First-principles data

At the DFT-r2SCAN level, the (011) surface of Sr3Ca3Au4 (Amm2) (ending in half a plane of Ca over Au and Sr) shows an average surface energy of 0.59 J/m2 and a mean direction-averaged surface stress (tensile positive) of 0.6 N/m. At the DFT-r2SCAN level, the Ba4SrAu3(132) surface (#9) (Ba3Sr0.5Au2 (out of Ba4SrAu3) termination above Ba4SrAu3 and, on the other side, BaSr0.5Au (out of Ba4SrAu3) termination above Ba4SrAu3) shows an average surface energy of 0.50 J/m2 and a mean direction-averaged surface stress (tensile positive) of 0.2 N/m. According to DFT-r2SCAN, the SrYPd4In2(0001) surface (#187) (Pd termination above In and, on the other side, Sr termination above Pd) has an average surface energy of 0.80 J/m2 and a mean direction-averaged surface stress (tensile positive) of 0.5 N/m. According to DFT-r2SCAN, the Co9Si4B2(001) surface (#121) (2 Si termination above 8 Co and, on the other side, CoB2 termination above 2 Si) has an average surface energy of 2.16 J/m2 and a mean direction-averaged surface stress (tensile positive) of 1.0 N/m. According to DFT-r2SCAN, the Ca4PdGa3(010) surface (#25) (Ca2Ga2 termination above Ca2PdGa and, on the other side, Ca2PdGa termination above Ca2Ga2) has an average surface energy of 0.92 J/m2 and a mean direction-averaged surface stress (tensile positive) of 0.4 N/m. At the DFT-r2SCAN level, the Fe3Al13(02-21) surface (#161) (FeAl2 termination above Al and Fe and, on the other side, Al termination above Fe) shows an average surface energy of 1.52 J/m2 and a mean direction-averaged surface stress (tensile positive) of 2.2 N/m. According to DFT-r2SCAN, the MgTi5O10(010) surface (#11) (MgTiO2 termination above 2 O and, on the other side, 2 O termination above Ti2O2) has an average surface energy of 1.14 J/m2 and a mean direction-averaged surface stress (tensile positive) of 0.3 N/m. At the DFT-r2SCAN level, the (10-11) surface of Ba7Al13 (P-3m1) (ending in Al over Al and Ba and, on the other side, ending in Al over Ba) shows an average surface energy of 0.65 J/m2 and a mean direction-averaged surface stress (tensile positive) of 0.1 N/m. At the DFT-r2SCAN level, the cubic strontium stannate(100) surface (SnO2 termination above SrO and, on the other side, SrO termination above SnO2) shows an average surface energy of 1.25 J/m2, an energy of the lowest unoccupied surface state below the CBM of 1.16 eV and a mean direction-averaged surface stress (tensile positive) of 1.9 N/m. At the DFT-r2SCAN level, the Ta4CN3(221) surface (#221) (Ta2CN termination above Ta2N2 and, on the other side, Ta2N2 termination above Ta2CN) shows an average surface energy of 2.30 J/m2 and a mean direction-averaged surface stress (tensile positive) of 0.4 N/m. According to DFT-r2SCAN, the (100) surface of La6Ti3O5Se9 (C2/m) (ending in Se over Se and La and, on the other side, ending in LaSe2 over La) has an average surface energy of 0.76 J/m2 and a mean direction-averaged surface stress (tensile positive) of 0.1 N/m. At the DFT-r2SCAN level, the Co4Al3Ge(011) surface (#47) (a half-occupied layer of CoAl termination above CoAl and CoGe) shows an average surface energy of 2.49 J/m2 and a mean direction-averaged surface stress (tensile positive) of 2.5 N/m. According to DFT-r2SCAN, the (310) surface of quadruple perovskite CaCu3Mn4O12 (Im-3) (ending in O over 2 Mn (out of Cu2Mn2) and O and, on the other side, ending in 2 Cu (out of Cu2Mn2) over 3 O) has an average surface energy of 1.55 J/m2 and a mean direction-averaged surface stress (tensile positive) of 1.0 N/m. According to DFT-r2SCAN, the Ba5Al5Si(0001) surface (#187) (a half-occupied layer of Ba termination above BaAl and, on the other side, a half-occupied layer of Ba termination above BaSi) has an average surface energy of 0.50 J/m2 and a mean direction-averaged surface stress (tensile positive) of 0.7 N/m. At the DFT-r2SCAN level, the half-Heusler YPdSb(111) surface (Sb termination above Pd and, on the other side, Y termination above Pd) shows an average surface energy of 1.59 J/m2 and a mean direction-averaged surface stress (tensile positive) of 0.6 N/m. At the DFT-r2SCAN level, the (101) surface of LaAu3Si (I4mm) (ending in Au over Si and, on the other side, ending in Au over La) shows an average surface energy of 1.05 J/m2 and a mean direction-averaged surface stress (tensile positive) of 0.4 N/m.